Simulation summary

zinc-blende BeS [F-43m]
functional: PET-MAD-S 1.6+D3(BJ) (machine-learned potential)
unit cell volume (8 atoms): 113.6 Å³
volume per atom: 14.20 Å³

La2W3O12 [C2/c]
functional: r²SCAN
volume of the unit cell (68 atoms): 1035 Å³
volume per atom: 15.22 Å³

Ti3Cu2Ga4 [C2/m]
functional: r²SCAN
unit cell volume (Z = 2): 263.7 Å³
volume per atom: 14.65 Å³

HfS$_{4}$Zr [C2/m]
functional: PBE+D3(BJ)
unit-cell volume: 259.8 Å³
number of formula units Z: 2

tantalum diphosphide [P$\bar{1}$]
functional: HISS
unit cell volume (Z = 2): 93.56 Å³

calcium trisulfide [Pmm2]
functional: PBE
cell volume: 87.80 Å³
number of atoms in the cell: 4

La4As [Pm-3m]
functional: SevenNet-0 (machine-learned potential)
volume of the unit cell (Z = 1): 202.8 Å³

cubic perovskite AgNiF3 [Pm-3m]
functional: PBEsol
cell volume (Z = 1): 59.97 Å³